We ran r2SCAN+rVV10 on the Fm-3m ThGe(100)/F-43m GaP(100) interface (remark: this method failed a lab check: work of separation) and found that its work of separation is 1.42 J/m². We ran optB88-vdW on 211 MAX phase AlTi2C and found that its magnetic moment is 0.00 μB/atom.